Computed values

* Ra3OsO7 (space group P4/mbm, No. 127): r²SCAN+SOC spin splitting of the valence band 0.00 meV, linear-in-k valence-band spin-splitting parameter 0.00 eV Å, CB spin splitting 0.00 meV, spin-splitting parameter α of the conduction band 0.00 eV Å
* C4H4BrN2O3Rb (space group P21/c): r²SCAN+SOC spin splitting of the valence band 0.00 meV, linear-in-k valence-band spin-splitting parameter 0.00 eV Å, CB spin splitting 0.00 meV, spin-splitting parameter α of the conduction band 0.00 eV Å